Calculated properties

Compound, Symmetry, Functional, Result
BaSi, Pnma, PBE, unit cell volume (Z = 4) 249.8 Å³; volume per atom 31.22 Å³
KNaFeCl₄, P2₁, r2SCAN+U+rVV10, unit cell volume (Z = 2) 360.2 Å³
CsRbAuBr, F-43m, PBEsol, unit cell volume (Z = 4) 573.8 Å³
ordered Eu₂NBr₀.₅Cl₀.₅, P-6m2, r2SCAN, unit cell volume 173.8 Å³; number of atoms in the cell 8; volume per atom 21.73 Å³
TiNbSi4, P21/m, WC, unit cell volume (12 atoms) 173.5 Å³
CaCF, C2/m, r2SCAN, unit cell volume 174.0 Å³; number of formula units Z 4
Sr2ZrRuO6, I4/m, PBE, unit cell volume 265.8 Å³; number of atoms in the cell 20
RuPdAlGa, Pmmm, PBEsol, unit cell volume (Z = 1) 54.23 Å³
In₂HfNbSi₂, P-3m1, PBE, unit cell volume (6 atoms) 111.9 Å³
Co₇LiCu₄, Pmm2, PBEsol, unit cell volume 129.4 Å³; number of formula units Z 1
K₂Hg(CN)₄, Fd-3m, r2SCAN+D4, unit cell volume (88 atoms) 2085 Å³; volume per atom 23.69 Å³
GaSiAs, P41212, r2SCANh, unit cell volume (Z = 8) 539.0 Å³; volume per atom 22.46 Å³
wolframite-type InVO₄, -, PBEsol, unit cell volume (Z = 2) 131.4 Å³
CaPd₂In, Fm-3m, PBE, unit cell volume 313.6 Å³; number of formula units Z 4; volume per atom 19.60 Å³
YFeNi, Imma, r2SCAN, unit cell volume (12 atoms) 193.1 Å³; volume per atom 16.09 Å³
Zr₄Sc₂C₃, C2/m, HSE06, unit cell volume 309.8 Å³; number of atoms in the cell 18; volume per atom 17.21 Å³
Ni₂Cu₃Al₄In, Cm, PBEsol, unit cell volume 277.0 Å³; number of atoms in the cell 20
TaSTe, F-43m, r2SCAN, unit cell volume (Z = 16) 1190 Å³; volume per atom 24.79 Å³
NaAgMgSnS₄, I-4, vdW-DF3-opt2, unit cell volume 395.3 Å³; number of formula units Z 2
CsK₂Cu₃C₆, C2/m, PBEsol, unit cell volume 577.6 Å³; number of atoms in the cell 24
ordered Mg₀.₆Zn₀.₄O, R-3m, PBEsol, "unit cell volume (hexagonal axes, 30 atoms) 284.9 Å³"
V₃Cr₂W₇, Immm, SevenNet-0 (machine-learned potential), unit cell volume (Z = 2) 353.1 Å³
CsAgYCl6, C2, r2SCAN+rVV10, unit cell volume 607.5 Å³; number of atoms in the cell 18
Hf₅SnC₆, P-62m, PBEsol, unit cell volume 176.5 Å³; number of formula units Z 1; volume per atom 14.71 Å³